Computed values

| compound | space group | functional | remark | result |
|---|---|---|---|---|
| copper tin chloride (CuSnCl3) | R3c | r²SCAN+rVV10 | - | unit-cell volume (hexagonal axes, 30 atoms) 737.1 Å³; volume per atom 24.57 Å³ |
| SbAlP2 | Cm | r²SCAN+rVV10 | - | volume of the unit cell 568.5 Å³; number of formula units Z 6 |
| lead(II) disulfate | C2/c | PBE | - | unit cell volume (Z = 4) 706.8 Å³ |
| dibarium nitride | R-3m | PBE | - | conventional cell volume (hexagonal axes, Z = 3) 319.5 Å³; volume per atom 35.50 Å³ |
| iron niobium oxide (Fe2Nb4O13) | C2/m | HSE06 | - | unit cell volume (38 atoms) 501.6 Å³ |
| Nb2Co4Pt3 | P-3m1 | r²SCAN | doubtful | cell volume V 126.8 Å³; number of atoms in the cell 9 |
| W7Co | Im-3m | PBEsol | - | unit cell volume (Z = 2) 242.8 Å³ |
| barium palladium oxide (Ba2PdO3) | Immm | GAM | - | conventional cell volume (12 atoms) 223.1 Å³ |
| Ca2BN2Cl | R-3m | r²SCANh | - | unit-cell volume (hexagonal axes) 315.4 Å³; number of atoms in the cell 18 |
| PtAg5 | P-6m2 | SCAN | - | unit cell volume (6 atoms) 98.96 Å³ |
| WCo2Ni intermetallic | I4/mmm | HSE06 | - | cell volume 90.12 Å³; number of atoms in the cell 8 |
| erbium zinc germanide (Er2ZnGe4) | Amm2 | r²SCAN+rVV10 | - | unit cell volume (Z = 2) 272.9 Å³ |
| zirconium scandium nitride (ZrSc3N4) | Pm-3m | LAK | - | volume of the conventional unit cell (8 atoms) 94.69 Å³ |
| strontium yttrium gallium telluride (SrYGaTe4) | Pnma | r²SCAN | - | unit-cell volume 1021 Å³; number of atoms in the cell 28 |
| manganese distannide | I4/mmm | HSE06 | not the ground state; doubtful: it relaxed to a cell whose proportions differ from the given one's by over 8% | unit cell volume 141.8 Å³; number of formula units Z 2; volume per atom 23.64 Å³ |
| RuPtRhAl intermetallic | F-43m | HSE06 | - | unit cell volume (Z = 4) 224.7 Å³ |